{"compound": "Nb₄Li₃O₁₂", "space_group": "No. 1", "method": "r2SCAN", "relative change in magnetic moment per unit volumetric strain, (dM/M)/(dV/V)": 0.17, "bulk modulus under hydrostatic loading [GPa]": 95.3}
{"compound": "BaIrSn", "space_group": "C2/m", "method": "r2SCAN", "worst-axis resistivity scaling figure of merit ρ_0 × λ [×10⁻¹⁶ Ω m²]": 115}